PBEsol predicts that NbMoB in P2_1/m has a volume of the conventional unit cell (Z = 2) of 75.73 Å³ and a volume per atom of 12.62 Å³.